Computed values

Task: estimate the DFT-r2SCAN result for Sc2AgSn (space group Fm-3m).
Answer: ΔE_hull 73 meV/atom, energy of cohesion 4.05 eV per atom, density of states at the Fermi level 0.49 per eV per atom, unrenormalized Sommerfeld coefficient γ_0 4.64 mJ/(mol K²), volumetric mass density 6.21 g/cm^3 and formation energy E_f calculated with spin–orbit coupling (SOC) -0.506 eV per atom